We ran MACE-MPA-0 (machine-learned potential) on the cesium thallium indium fluoride Cs2TlInF6 (Fm-3m, no. 225) and found that its cell volume (40 atoms) is 897.6 Å³.

We ran PET-OMAD-S (machine-learned potential) on Cd6S3Se2Te (P31m, no. 157) and found that its cell volume is 327.7 Å³, its number of atoms in the cell is 12 and its volume per atom is 27.31 Å³.

When HfZrTa6Ge4 (Amm2) is calculated with r2SCAN, the cell volume (24 atoms) is 425.8 Å³ and the volume per atom is 17.74 Å³.

We ran LDA on zincite (ZnO) and found that its cell volume is 45.75 Å³, its number of atoms in the cell is 4 and its volume per atom is 11.44 Å³.

When SrPdIn2 intermetallic (Cmcm, no. 63) is calculated with PBE, the cell volume (Z = 4) is 405.4 Å³.

We ran r2SCAN on InAlCm2O6 (P2_1/c, no. 14) and found that its cell volume is 242.4 Å³ and its number of atoms in the cell is 20.

We ran PET-MAD-S 1.6 (machine-learned potential) on the barium copper antimonide BaCu2Sb2 (P4/nmm, no. 129) and found that its cell volume (10 atoms) is 234.6 Å³ and its volume per atom is 23.46 Å³.

When HfV3Ru4 intermetallic (P4/mmm, no. 123) is calculated with r2SCAN (remark: doubtful), the cell volume (Z = 1) is 115.3 Å³.

When BaNbO2N (Pmc2_1, no. 26) is calculated with r2SCAN, the cell volume is 144.4 Å³ and the number of formula units Z is 2.

When Sn3HfZr2O9 (Cmmm) is calculated with PBEsol, the cell volume is 420.0 Å³, the number of atoms in the cell is 30 and the volume per atom is 14.00 Å³.

When Ti2Mo3 intermetallic (C2/m, no. 12) is calculated with r2SCAN, the cell volume is 158.6 Å³ and the number of atoms in the cell is 10.

We ran PBEsol on NbV intermetallic (Pm-3m, no. 221) and found that its cell volume is 30.54 Å³ and its number of atoms in the cell is 2.

We ran LDA on Cu2SiSe3 (Cc) and found that its cell volume (Z = 4) is 488.5 Å³.

When the barium lead zirconium oxide BaPbZr2O6 (Amm2, no. 38) is calculated with PBEsol, the cell volume is 292.0 Å³, the number of atoms in the cell is 20 and the volume per atom is 14.60 Å³.

We ran LDA on GeBi2Te4 (I-4m2, no. 119) and found that its cell volume is 446.3 Å³ and its number of atoms in the cell is 14.

We ran r2SCAN+rVV10 on the zinc tungsten oxide ZnWO4 (I4_1/a, no. 88) and found that its cell volume (Z = 4) is 261.2 Å³.

We ran TPSS on ordered PbSe0.5S1.5 (Fmm2, no. 42) and found that its cell volume (24 atoms) is 588.0 Å³.

We ran PET-OMat-S+D3(BJ) (machine-learned potential) on CuCNTe (R3m) and found that its cell volume (hexagonal axes) is 273.8 Å³ and its number of formula units Z is 3.

We ran PBE+D3(BJ) on SbNbP2Br2 (P-6m2) and found that its cell volume is 127.5 Å³, its number of formula units Z is 1 and its volume per atom is 21.25 Å³.

When the lithium indium hafnium oxide LiInHf2O6 (Pmm2, no. 25) is calculated with PET-OMat-S (machine-learned potential), the cell volume (10 atoms) is 145.4 Å³.

We ran r2SCAN on B2 CoGa (Pm-3m, no. 221) and found that its cell volume is 23.30 Å³, its number of formula units Z is 1 and its volume per atom is 11.65 Å³.

We ran r2SCAN+rVV10 on AgGaP2S6 (P2/c, no. 13) and found that its cell volume is 413.4 Å³, its number of formula units Z is 2 and its volume per atom is 20.67 Å³.

When KLaHfBiO6 (F-43m, no. 216) is calculated with PBEsol, the cell volume is 592.0 Å³ and the number of formula units Z is 4.

We ran PET-OMAD-S (machine-learned potential) on PbSnSSe (R3m, no. 160) and found that its cell volume (hexagonal axes, 12 atoms) is 311.8 Å³.

We ran PBEsol on LaGa2Al2 intermetallic (I4/mmm, no. 139) and found that its cell volume (10 atoms) is 198.4 Å³ and its volume per atom is 19.84 Å³.

We ran vdW-DF-C09 on rhombohedral Bi2Se3 (R-3m, no. 166) and found that its cell volume (hexagonal axes, Z = 3) is 429.7 Å³.

We ran r2SCAN+D3 on the strontium gallium sulfide SrGa2S4 (Fddd, no. 70) and found that its cell volume (Z = 32) is 5197 Å³ and its volume per atom is 23.20 Å³.

We ran r2SCAN+rVV10 on CrVSbTe3 (Pmn2_1, no. 31) and found that its cell volume (Z = 2) is 307.7 Å³.

When ordered Cd0.5Zn0.5Se0.5Te0.5 (R3m, no. 160) is calculated with PET-OMAD-S (machine-learned potential), the cell volume (hexagonal axes, 12 atoms) is 336.4 Å³ and the volume per atom is 28.04 Å³.

We ran r2SCAN on the gadolinium ruthenium oxide GdRuO4 (C2/c, no. 15) and found that its cell volume is 294.7 Å³ and its number of atoms in the cell is 24.

When cubic LaTiO3 (Pm-3m, no. 221) is calculated with SevenNet-l3i5 (machine-learned potential), the cell volume is 62.01 Å³, the number of atoms in the cell is 5 and the volume per atom is 12.40 Å³.

We ran LDA on Y2SeSTe (Imm2, no. 44) and found that its cell volume is 288.4 Å³, its number of atoms in the cell is 10 and its volume per atom is 28.84 Å³.